We ran r²SCAN on zirconium palladium antimonide (Zr₅PdSb₃) in P6₃/mcm, no. 193 and found that its D(E_F) with spin-orbit interaction is 0.61 per eV per atom.

We ran r²SCAN on the Cu-Zn-Sn compound Cu₆ZnSn in P6̄m2, no. 187 and found that its D(E_F) with spin-orbit interaction is 0.31 per eV per atom.